DFT results

When C7H8N2O3S (P-1) is calculated with r²SCAN+rVV10, the E_f is -0.34 eV/atom. We ran r²SCAN+SOC on electrons in MoN2 (P-6m2) (remark: The undoped crystal's own electrons and holes change the coefficient by 10 μV/K or more up to 10¹⁸ per cm³ at 900 K, and the second set's often at heavier doping and lower temperature too. Those values hang on the gap, and on giving electrons and holes the same relaxation time. r2SCAN usually makes a gap too narrow. HSE06 gives these bands a gap of 1.17 eV) and found that its maximum power factor per unit relaxation time (PF/τ) at 300 K is 24 ×10¹⁰ W/(m K² s), its maximum power factor per unit relaxation time (PF/τ) at 600 K is 76 ×10¹⁰ W/(m K² s) and its maximum power factor per unit relaxation time (PF/τ) at 900 K is 120 ×10¹⁰ W/(m K² s).